1. AgInSi2O6 in C2/c, (100) surface: r2SCAN meta-GGA surface energy 1.1 J/m²
2. YSc2 in C2/m, (20-1) surface, ending in 2 Sc over Y: r2SCAN meta-GGA surface energy 1.2 J/m²
3. Ba3ThSe7 in Imm2, (010) surface: r²SCAN+rVV10 surface energy 0.5 J/m²
4. MgZr$_4$O$_9$(211) surface in I-4, No. 82: r2SCAN meta-GGA surface energy 1.5 J/m²
5. YGe3 in Cmcm, (041) surface: r2SCAN meta-GGA surface energy 0.9 J/m²
6. NiPt$_4$(231) surface in I4/m, No. 87: r2SCAN meta-GGA surface energy 1.9 J/m²
7. Mg3Co2 in P4132, (310) surface: r2SCAN meta-GGA surface energy 1.1 J/m²
8. beta-WB in Cmcm, (010) surface: DFT (PBEsol) surface energy 2.9 J/m²